Simulation summary

[PET-OMAD-S (machine-learned potential)] Mo2Si8TaZr [C222, no. 21]: volume of the unit cell (24 atoms) = 340.9 Å³, volume per atom = 14.21 Å³
[PBE+D3(BJ)] Bi2Te3 [R-3m]: volume of the unit cell (hexagonal axes) = 501.3 Å³, number of formula units Z = 3
[PBEsol] Cs2Na2HfTe4 [C222]: volume of the unit cell = 762.7 Å³, number of atoms in the cell = 18
[EAM (force field)] ZrPt8 [I4/mmm]: volume of the unit cell = 287.7 Å³, number of formula units Z = 2
[PBEsol] Rb5AgTe3 [P-62m]: volume of the unit cell (9 atoms) = 425.8 Å³
[PBE0] BaMg(TeO3)2 [Pnma]: volume of the unit cell (40 atoms) = 747.2 Å³
[r2SCAN] spinel CdO4Rh2: volume of the unit cell = 680.4 Å³, number of atoms in the cell = 56
[r2SCAN] Mg3ZnS4 [P-43m]: volume of the unit cell (8 atoms) = 175.0 Å³
[optB88-vdW] zinc-blende gallium phosphide: volume of the unit cell (Z = 4) = 166.9 Å³, volume per atom = 20.86 Å³
[PET-MAD-S 1.6 (machine-learned potential)] Ga4LaTi2 [I4/mmm, no. 139]: volume of the unit cell (14 atoms) = 260.5 Å³, volume per atom = 18.61 Å³
[r2SCAN] Li2Na4Te5 [Imm2, no. 44]: volume of the unit cell (Z = 2) = 636.2 Å³
[PBE] Mo6V2WZn [R-3m, no. 166]: volume of the unit cell (hexagonal axes, 30 atoms) = 456.3 Å³